Calculated properties

formula  symmetry  system  functional  remark  result  measured
monoclinic Sr6Y2Ga4O15  No. 5  substitutional Eu on the Y site  HSE06  -  transition level above valence band (+1/0) 0.09 eV; transition level below conduction band (+1/0) 5.14 eV; transition level above valence band (0/-1) 4.47 eV; transition level below conduction band (0/-1) 0.76 eV  -
tetragonal Ni9Al2Ge  No. 123  -  r2SCAN  -  lattice constant a 3.528 Å; lattice constant c 10.60 Å  -
triclinic C4H20B20Te4  No. 2  -  r2SCAN+rVV10  -  energy above hull 97 meV/atom; cohesive energy 4.48 eV/atom; density 2.46 g/cm³; formation energy with spin-orbit coupling -0.030 eV/atom  -
K2NaCrF6  Fm-3m  -  HSE06  -  electronic permittivity 2.05; refractive index 1.43; birefringence 0.000; reflectance below the gap 0.032; electronic polarisability 8.66 Å³ per formula unit  -
Zn2Cd3SSe4  Imm2  -  PBEsol  -  density 5.401 g/cm³; mean distance to the nearest neighbour 2.474 Å; lattice constant a 4.126 Å; lattice constant b 20.76 Å; lattice constant c 5.856 Å; mean distance from the Zn site to its 4 nearest neighbours 2.458 Å  -
orthorhombic BaMgSnAs2  No. 36  -  r2SCAN+rVV10  -  elastic constant (C44) 13.8 GPa; elastic constant (C55) 16.6 GPa; elastic constant (C66) 29.5 GPa  -
monoclinic B4C  No. 8  -  r2SCAN  -  bulk modulus 246 GPa  B4C (R-3m): bulk modulus = 234.9 GPa (ceramic, 298 K, ultrasonic)
KLaSiS4  P21  at 300 K  r2SCAN+rVV10  -  lattice thermal conductivity within one 100 nm grain (a) 0.64 W/(m K); lattice thermal conductivity within one 100 nm grain (b) 0.90 W/(m K); lattice thermal conductivity within one 100 nm grain (c) 0.47 W/(m K)  -
cubic Nb2MoIr  No. 225  -  PET-OMat-S (machine-learned potential)  -  shear modulus (Hill average) 78.77 GPa; Young's modulus (Hill average) 212.0 GPa; elastic constant C11 330.8 GPa; elastic constant C12 177.4 GPa; elastic constant C44 80.19 GPa; Poisson's ratio (Hill average) 0.345  -
orthorhombic CsKPbO3  No. 63  -  r2SCAN  -  electron mass (along c) 0.39 m_e; electron mass (along b) 0.62 m_e; electron mass (along a) 0.64 m_e  -
orthorhombic CsMnAmSe3  No. 63  -  r2SCAN+rVV10  -  field gradient Vzz (Cs) 4.30 ×10²¹ V/m²; field gradient's asymmetry (Cs) 0.53; quadrupole coupling size (Cs) 0.357 MHz; highest NQR line (Cs) 0.074 MHz; field gradient Vzz (Mn) -3.32 ×10²¹ V/m²; field gradient's asymmetry (Mn) 0.66  -
orthorhombic Y2Ni2Ag  No. 65  -  r2SCAN  -  elastic constant (C44) 21.1 GPa; elastic constant (C55) 41.4 GPa; elastic constant (C66) 18.1 GPa  -
tetragonal PrMnSi  No. 129  -  PBEsol  -  volume 18.0 Å³/atom  -
tetragonal FePd5As  No. 123  -  r2SCAN  -  electrons per atom (filled shells, Fe 3d) 6.3; band centre from the Fermi level (filled shells, Fe 3d) -4.20 eV; electrons per atom (filled shells, Pd 4d) 9.3; band centre from the Fermi level (filled shells, Pd 4d) -3.20 eV; electrons per atom (filled shells, As 4s) 1.6; band centre from the Fermi level (filled shells, As 4s) -12.32 eV  -
K3BiO4  P-1  -  r2SCAN  -  field gradient Vzz (Bi) -18.4 ×10²¹ V/m²; field gradient's asymmetry (Bi) 0.84; quadrupole coupling size (Bi) 188 MHz; highest NQR line (Bi) 29.4 MHz  -
NaCl-type SnP  -  (111) surface plane, outermost layer P, subsurface Sn and, on the other side, outermost layer Sn, subsurface P  r2SCAN  -  mean surface energy 0.29 J/m²; mean tensile surface stress averaged over directions -0.1 N/m  -
hexagonal Ga2AlN2Sb  No. 186  at 1.5 GPa  HSE06+D3(BJ)  -  theoretical band gap 0.00 eV  -
orthorhombic BaLaAuTeS2  No. 63  -  r2SCAN+rVV10  -  theoretical band gap 1.31 eV  -
rhombohedral Na8CeSi6O18  No. 166  -  r2SCAN  -  hole mass (in the ab plane) 6.4 m_e; hole mass (along c) 12 m_e  -
cubic ZrVZn4  No. 216  -  r2SCAN  -  site moments (V) 2.53 μB  -
tetragonal SrMgPdGe2  No. 119  (100) surface plane, film thickness 8.6 Å  r2SCAN  -  work function 3.46 eV  -
triclinic PbBi30TcSe40S8  No. 1  -  r2SCAN+rVV10  the magnetic order is undecided  magnetic moment 0.04 μB/atom  -
alpha-OsP4  -  at a temperature of 300 K  r2SCAN  -  frequency below which heat is carried (50%) 70 cm-1; frequency below which heat is carried (90%) 152 cm-1  -
tetragonal CuInGeSe4  No. 82  -  r2SCAN+rVV10  -  energy above hull 0.0 meV/atom; cohesive energy 3.54 eV/atom; density 5.35 g/cm³  -
K2TiBr4I2  C2/m  at 1.5 GPa  SevenNet-l3i5 (machine-learned potential)  -  volume 32.4 Å³/atom  -
tetragonal BeAl4  No. 87  -  a learned potential  -  cost of the cheapest exchange of two atoms by a learned potential, in cells that it relaxed and DFT didn't -0.02 eV; height of the lowest other order in the smallest cells, or in any if it lies clearly below the crystal, by a learned potential, in cells that it relaxed and DFT didn't -42 meV per atom  -
BaCaAsBr  R-3m  -  PBEsol  -  static dielectric constant 11.7  -
monoclinic CoGa6O  No. 3  -  r2SCAN  -  formation energy -0.41 eV/atom  -
trigonal Hf3S5Te  No. 156  biaxially strained by +3.6% in the (0001) plane, cell otherwise fixed  HSE06+D3(BJ)  -  theoretical band gap 0.36 eV  -
Bi2NiZrO6  P21/c  -  r2SCAN+U  -  rms displacement along one axis at 298 K (Bi) 0.090 Å; rms displacement along one axis at 298 K (Ni) 0.071 Å; rms displacement along one axis at 298 K (Zr) 0.074 Å; rms displacement along one axis at 298 K (O) 0.094 Å  -
triclinic NaAg2NiCl6  No. 1  -  r2SCAN+U  -  energy above hull 40 meV/atom; density 3.78 g/cm³  -
Gd4Hf3O12  P-1  at 600 K  r2SCAN  -  cubic forces at classical thermal displacements percent of harmonic 20; four phonon percent of heat carrying phonons scattering 7; tunnelling percent of conductivity 19  -